Computed values

| crystal | symmetry | system | theory | remark | result |
|---|---|---|---|---|---|
| CaMgBr₄ | P2/m, no. 10 | - | r2SCAN+rVV10 | - | hole effective mass perpendicular to the ab plane 0.59 m0; m*_h,b 3.3 m0; hole effective mass along [100] 3.6 m0 |
| Sr₂CdAs₂ | Cmc2₁, no. 36 | - | evGW0 from r2SCAN | - | minimum direct band gap (evGW0) 1.42 eV |
| Zn3PI3 | Pm | - | r2SCAN+rVV10 | - | number of electrons in occupied 3d states per Zn atom 10; centroid of the occupied Zn 3d PDOS (E_VBM = 0) -6.49 eV; number of electrons in occupied 3p states per P atom 4.7; centroid of the occupied P 3p PDOS (E_VBM = 0) -1.85 eV; number of electrons in occupied 5p states per I atom 5.5; centroid of the occupied I 5p PDOS (E_VBM = 0) -2.36 eV |
| Y₃Pd₄As₄ | Immm, no. 71 | - | r2SCAN | - | modulus of elasticity in shear 48.1 GPa; modulus of elasticity 127 GPa; Poisson's ratio ν 0.32; crystal density 7.97 g/cm^3; bulk modulus B 115 GPa; universal elastic anisotropy (A_U) 0.70 |
| BaVN₃ | Cmcm, no. 63 | - | r2SCAN | - | total solar absorptance of an opaque surface 63 %; light transmittance τ_v of a 10 nm layer 38 %; bandwidth of hyperbolic dispersion 0.00 eV; average interband ε₂ between 800 and 2500 nm 7.0 |
| Mn₃Ta₂O₈ | I4₁/a, no. 88 | - | r2SCAN+D3 | D3 may have made this false | local spin moment on Mn 4.20 Bohr magnetons |
| diamond cubic Si | Fd-3m | C on Si's site next to In on Si's site | r2SCAN | - | pair binding energy for (C(Si)–In(Si))′ formed from C(Si)× + In(Si)′ (isolated defects minus complex) 0.70 eV |
| InBiOTe | Cmme, no. 67 | pressurized to 1.5 GPa | PBEsol | - | lowest q = 0 optical phonon frequency ν_opt (minus sign if imaginary) -69.96 cm-1 |
| Hg2CrTa2Se6 | C2/m | - | r2SCAN+rVV10 | - | maximum ρλ over the transport axes 458 ×10⁻¹⁶ Ω m²; degree of spin polarization of the current -100 % |
| LiBaP(11-20) surface | P6₃/mmc, no. 194 | 4.5 Å thick film | WC | doubtful: it includes the strain energy of another functional's geometry | specific surface energy 0.62 J/m² |
| WCrB(1 0 0) surface | Immm, no. 71 | 9.1 Å thick film | optB86b-vdW | doubtful: it includes the strain energy of another functional's geometry | specific surface energy 4.33 J/m² |
| CoCuPd₈ | Cmmm, no. 65 | pressurized to 3 GPa | r2SCAN | without LO-TO splitting | highest optical phonon frequency at Γ 245 cm-1 |
| Ba₃WO₆ | P-1, no. 2 | - | r2SCAN | - | elastic constant C11 133 GPa; elastic constant C12 62.6 GPa; elastic constant C13 75.9 GPa; elastic constant C22 110 GPa; elastic constant C23 55.8 GPa; elastic constant C33 148 GPa |
| alpha-SnS | - | -1.5% equibiaxial strain in (001) | r2SCAN | - | distance from Sn to its farthest first-shell neighbor 2.650 Å; strain perpendicular to the (001) plane 2.227 % |
| trigonal MgCl₂(0001) on a trigonal HfS₂(0001) substrate | - | - | r2SCAN+rVV10 | - | ideal work of separation (W_sep) 0.239 J/m²; d_min (film–substrate) 3.69 Å; interface dipole -0.0186 eV |
| MgZnSe₂ | P-4m2, no. 115 | native Se interstitial, under the most favorable growth conditions for the defect | r2SCAN+rVV10 with HSE06 band edges | further charges may be stable | energy of defect formation with the Fermi level at the gap centre 1.58 eV |
| Ag₈Ge(1 0 0) surface | I4/mmm, no. 139 | 12.9 Å thick film | LDA | doubtful: it includes the strain energy of another functional's geometry | specific surface energy 1.28 J/m² |
| LaCeCu₂Ge₂ | P-3m1, no. 164 | - | r2SCAN | - | ε′(633 nm) 1.7; imaginary part of the dielectric function at 633 nm 15 |
| Ba2SrRuO6 | R-3 | - | MACE-MPA-0 (machine-learned potential) | - | ΔH_f -2.25 eV per atom |
| I4/mmm Y2BiO2(101) on P-3m1 MgAl2C2(0001) | - | - | r2SCAN+rVV10 with HSE06 band edges | this method failed a lab check: a barrier's change between two metals on one substrate | n-type barrier height 1.42 eV; p-type barrier height 1.11 eV |
| Sr₄RhPt | C2/c, no. 15 | - | r2SCAN | - | modulus of elasticity in shear 13.3 GPa; modulus of elasticity 35.0 GPa; Poisson's ratio ν 0.31; crystal density 5.54 g/cm^3; bulk modulus B 30.8 GPa; universal elastic anisotropy (A_U) 1.8 |
| alpha-Gd₂S₃ | - | - | r2SCAN shifted to the HSE06 gap | - | computed blueshift of the absorption onset from the bandgap 0.48 eV; lowest photon energy with direct absorption coefficient α_dir ≥ 10 μm⁻¹ 3.01 eV; linear absorption coefficient (direct transitions, 589 nm) 1.5 per μm; limiting efficiency of a 0.5-micrometre-thick solar cell based on the direct absorption spectrum 17.8 % |
| CaSc₂Cu₃ | P4/mmm, no. 123 | - | r2SCAN | - | volume-normalised absorption cross-section of a small spherical particle in water over 400–700 nm 30 μm²/μm³; volume-normalised absorption cross-section of a small spherical particle in water over 700–1350 nm 8.2 μm²/μm³ |
| CuAuGa2O4 | P-6m2 | - | r2SCAN | - | ε_∞ 6.48; lattice contribution to the permittivity ε_latt 4.45; index of refraction (n) 2.54; birefringence 0.420; reflectance R (hν < E_g) 0.190; electronic dipole polarizability 14.1 Å³ per formula unit |
| BaCaMgSb₂ | Cmc2₁, no. 36 | at a temperature of 600 K | r2SCAN+rVV10 | - | lattice thermal conductivity κ_L 1.1 W/m·K; lattice thermal conductivity without isotope scattering 1.1 W/m·K; κ_lat (grain size 100 nm) 0.87 W/m·K; phonon thermal diffusivity 0.86 mm²/s; C_V/V 1.24 MJ/(m³ K); anharmonic linewidth/frequency (heat-capacity-weighted, %) 3.3 |
| CsCuHgF6 | Imma | - | r2SCAN | - | density of states effective mass for electrons 7.6 m0; N_C (300 K) 5.3e+20 per cm³; energy offset of the next same-spin conduction band 0.43 eV; hole effective mass m_p* 2.6 m0; m_h* (DOS) 4.1 m0; 300 K effective density of valence-band states N_V 2.1e+20 per cm³ |
| K₂YBiTe₄ | P2/m, no. 10 | - | r2SCAN+rVV10 shifted to the HSE06 gap | - | computed blueshift of the absorption onset from the bandgap 0.08 eV; lowest photon energy with direct absorption coefficient α_dir ≥ 10 μm⁻¹ 2.62 eV; linear absorption coefficient (direct transitions, 589 nm) 0.00 per μm; limiting efficiency of a 0.5-micrometre-thick solar cell based on the direct absorption spectrum 15.9 % |
| Ta₃NbV₆Ge₂ | P3m1, no. 156 | - | r2SCAN | - | line resistivity at 8 nm linewidth and 300 K (square cross-section, r2SCAN) 90.4 micro-ohm cm |
| SrCa5O6 | C2/m | - | r2SCAN | - | B_0 112 GPa |
| Sc3NiPt2 | P-3m1 | - | PET-OMAD-S (machine-learned potential) | - | B_0 128 GPa |
| chalcopyrite MgSnAs2 | I-42d | - | HSE06 | - | atomic volume 27.6 Å³ per atom |
| KNa5Br6 | C2/m | - | r2SCAN | - | r2SCAN band gap without spin-orbit coupling 4.99 eV |